Simulation summary

Formula  Symmetry  System  Method  Result
TeO2  C2/c, no. 15  T = 600 K  r2SCAN+rVV10  lattice thermal conductivity κL of an individual 100 nm crystallite along the a axis 2.2 W/m-K; κL along b in a single 100 nm grain 1.1 W/m-K; c-axis κph within one 100 nm crystallite 4.1 W/m-K
KZnSH  R-3m, no. 166  -  PBEsol  mean atomic volume 19.1 Å^3/atom